{"formula": "HfZrGe2O8", "sg": "I-4m2", "case": "-0.8% biaxial strain in the (100) plane", "xc": "DFT-PBEsol", "lowest optical phonon at the zone centre (negative if imaginary) [cm⁻¹]": 89.59, "mean lattice thermal conductivity at 300 K [W/(m K)]": 11.94, "lattice thermal conductivity across the c axis at 300 K [W/(m K)]": 11.31, "lattice thermal conductivity along the c axis at 300 K [W/(m K)]": 13.20, "mean lattice thermal conductivity at 300 K with a single isotope of each element [W/(m K)]": 12.04}